NbAu7 in Im-3m | MACE-MPA-0 (machine-learned potential) | unit-cell volume (Z = 2): 293.6 Å³
tetragonal NbRuPtCu in No. 99 | DFT-LDA | cell volume V: 57.00 Å³ | number of formula units Z: 1
hexagonal La$_{2}$Ag$_{6}$AlGa$_{3}$ in No. 187 | GGA-PBEsol | unit-cell volume (12 atoms): 236.8 Å³
orthorhombic RhCo$_{2}$Ni in No. 25 | GGA-PBE | volume of the unit cell (4 atoms): 47.48 Å³
rhombohedral lanthanum aluminium oxide | r²SCAN | unit-cell volume (hexagonal axes): 326.4 Å³ | number of formula units Z: 6
monoclinic SrGa$_{2}$As$_{2}$ in No. 14 | MACE-MPA-0 (machine-learned potential) | conventional cell volume: 499.3 Å³ | number of formula units Z: 4 | volume per atom: 24.96 Å³
tetragonal Zr$_{4}$Mn in No. 87 | MACE-MPA-0 (machine-learned potential) | unit-cell volume: 204.6 Å³ | number of atoms in the cell: 10
NaBaSb in P-62m | r²SCAN | conventional cell volume (Z = 3): 319.9 Å³
monoclinic NbTeSe$_{4}$ in No. 15 | r2SCAN+D3(BJ) | volume of the conventional unit cell: 603.1 Å³ | number of formula units Z: 4 | volume per atom: 25.13 Å³
monoclinic TiVSi$_{4}$ in No. 11 | r²SCAN | volume of the unit cell: 162.1 Å³ | number of atoms in the cell: 12 | volume per atom: 13.51 Å³
nine-layer rhombohedral barium ruthenium trioxide | SevenNet-0 (machine-learned potential) | volume of the conventional unit cell (hexagonal axes, Z = 9): 645.8 Å³
trigonal Cd$_{2}$STe in No. 156 | PET-OMat-S (machine-learned potential) | volume of the conventional unit cell: 124.2 Å³ | number of formula units Z: 1
hexagonal yttrium dicarbide (YC$_{2}$) in No. 191 | DFT-LDA | cell volume (3 atoms): 28.12 Å³
tetragonal Na$_{2}$AgBiSb$_{2}$ in No. 115 | RPBE | conventional cell volume: 187.2 Å³ | number of atoms in the cell: 6
rhombohedral lead(II) titanate (PbTiO$_{3}$) in No. 160 | PBE+U | unit-cell volume (hexagonal axes, Z = 3): 194.0 Å³
monoclinic RhPdBi$_{6}$ in No. 12 | r2SCAN+rVV10 | unit cell volume: 924.5 Å³ | number of atoms in the cell: 32 | volume per atom: 28.89 Å³
bixbyite-type divanadium trioxide | HSE | unit cell volume (80 atoms): 824.0 Å³
Cu5InSe4 in P1 | r2SCAN+rVV10 | unit cell volume: 391.2 Å³ | number of formula units Z: 2 | volume per atom: 19.56 Å³
monoclinic AgZnSiTe$_{3}$ in No. 14 | r²SCAN | conventional cell volume (Z = 4): 741.4 Å³
tetragonal Ca$_{2}$LuY$_{2}$Co$_{5}$C$_{5}$ in No. 115 | r²SCAN | volume of the conventional unit cell: 462.6 Å³ | number of atoms in the cell: 30
hexagonal Hf$_{3}$Au$_{4}$Ge$_{2}$ in No. 189 | r²SCAN | unit-cell volume (Z = 1): 164.2 Å³
monoclinic GeC$_{3}$Si$_{6}$ in No. 8 | PET-OMat-S (machine-learned potential) | conventional cell volume: 288.5 Å³ | number of atoms in the cell: 20
trigonal HfInB in No. 164 | r²SCAN | unit cell volume (Z = 2): 97.86 Å³ | volume per atom: 16.31 Å³
orthorhombic ZnRu$_{2}$Te$_{5}$ in No. 44 | r2SCAN+rVV10 | cell volume: 386.4 Å³ | number of formula units Z: 2
orthorhombic Ca$_{2}$GaPb in No. 38 | rev-vdW-DF2 | cell volume (Z = 2): 235.0 Å³ | volume per atom: 29.38 Å³
Ge2As2Te5 in P-3m1 | DFT-LDA | unit cell volume: 235.0 Å³ | number of atoms in the cell: 9
Sn5ZnO6 in P4mm | DFT-LDA | conventional cell volume (12 atoms): 199.0 Å³
cubic RuZnGaAl in No. 216 | MACE-MPA-0 (machine-learned potential) | volume of the unit cell: 224.6 Å³ | number of formula units Z: 4 | volume per atom: 14.04 Å³
rhombohedral Hg$_{2}$STe in No. 160 | GGA-PBEsol | unit cell volume (hexagonal axes): 713.9 Å³ | number of formula units Z: 6
triclinic ZnCrP$_{2}$O$_{7}$ in No. 2 | r2SCAN+U | unit cell volume: 256.3 Å³ | number of atoms in the cell: 22
orthorhombic V$_{2}$CN in No. 38 | r2SCAN+rVV10 | volume of the unit cell: 226.5 Å³ | number of formula units Z: 6 | volume per atom: 9.439 Å³
monoclinic Ca$_{2}$Zn$_{3}$Al in No. 8 | r2SCAN+SOC | volume of the unit cell (Z = 2): 253.6 Å³